crystal; space group; method; calculated excess of the least direct gap over the band gap by DD-RSH-CAM [eV]
O6Sc2Se; P2_12_12_1; DD-RSH-CAM with spin-orbit coupling; 0.00
4H-CSi; -; DD-RSH-CAM; 1.24